Simulation summary

Within r2SCAN+U, TiMn2O6 (C2/m) is found to have a volume of the unit cell of 183.8 Å³, a number of atoms in the cell of 18 and a volume per atom of 10.21 Å³.

CaCsSbI6 (P312) was studied in r2SCAN+rVV10, where its unit-cell volume equals 443.8 Å³ and its number of atoms in the cell equals 9.

AlGaAs2 (P3m1) was studied in DFT-r2SCAN, where its unit-cell volume (12 atoms) equals 273.9 Å³ and its volume per atom equals 22.82 Å³.

Na8OF3 (R-3m) was studied in r2SCAN+rVV10, where its unit cell volume (hexagonal axes) equals 711.7 Å³, its number of atoms in the cell equals 36 and its volume per atom equals 19.77 Å³.

Within SevenNet-l3i5 (machine-learned potential), W5Ti (Cmmm) is found to have a cell volume V of 193.8 Å³ and a number of atoms in the cell of 12.

Pd4CsP2 (Cmmm) was studied in DFT-PBE, where its volume of the conventional unit cell equals 311.1 Å³ and its number of atoms in the cell equals 14.

CdIn4P4S (R3m) was studied in DFT-r2SCAN, where its cell volume V (hexagonal axes, Z = 3) equals 771.6 Å³.

Within DFT-PBEsol, Ti5PtZn2 (I4/mmm) is found to have a volume of the conventional unit cell of 243.5 Å³ and a number of formula units Z of 2.

W (Im-3m) was studied in DFT-r2SCAN, where its unit-cell volume equals 31.42 Å³, its number of atoms in the cell equals 2 and its volume per atom equals 15.71 Å³.

Within DFT-r2SCAN, Pt4Ge5 (Cmc21) is found to have a volume of the unit cell (36 atoms) of 613.8 Å³.

Within rev-vdW-DF2, CoLaO2S (Pmm2) is found to have a unit-cell volume (5 atoms) of 74.22 Å³.

Within r2SCAN+rVV10, ZrRbCl5 (C2/m) is found to have a unit-cell volume of 388.2 Å³ and a number of formula units Z of 2.

Within rigid-ion Morse (force field), ZrCaGe2O7 (C2) is found to have a conventional cell volume (Z = 2) of 301.6 Å³.

Within DFT-r2SCAN, V2LiB6 (P6/mmm) is found to have a cell volume of 70.11 Å³ and a number of formula units Z of 1.

Within r2SCAN+D3, NbLi2KS4 (I-42m) is found to have a cell volume V (16 atoms) of 368.8 Å³.

Ga6CuCa2 (P-3m1) was studied in DFT-r2SCAN, where its unit-cell volume equals 168.9 Å³ and its number of formula units Z equals 1.

Ge2TeSe (P4/mmm) was studied in rev-vdW-DF2, where its conventional cell volume equals 98.91 Å³ and its number of formula units Z equals 1.

BiSn2Ba (R-3m) was studied in r2SCAN+rVV10, where its conventional cell volume (hexagonal axes, Z = 18) equals 2338 Å³.

Within DFT-r2SCAN, AlZnSc (P-62m) is found to have a unit-cell volume of 160.6 Å³ and a number of atoms in the cell of 9.

GeSi7 (P-43m) was studied in DFT-PBEsol, where its volume of the conventional unit cell (8 atoms) equals 163.5 Å³ and its volume per atom equals 20.44 Å³.

Within MACE-MPA-0 (machine-learned potential), Au2CaSe2 (P-3m1) is found to have a volume of the conventional unit cell of 122.8 Å³, a number of formula units Z of 1 and a volume per atom of 24.56 Å³.

Within r2SCAN+D3(BJ), PtHfS2Se2 (Pm) is found to have a unit cell volume (6 atoms) of 130.8 Å³.

VGaF3 (R3m) was studied in r2SCAN+U, where its unit cell volume (hexagonal axes) equals 216.0 Å³ and its number of formula units Z equals 3.

Within DFT-PBE, TiMoGe2Si2 (C2) is found to have a unit cell volume of 177.9 Å³, a number of atoms in the cell of 12 and a volume per atom of 14.83 Å³.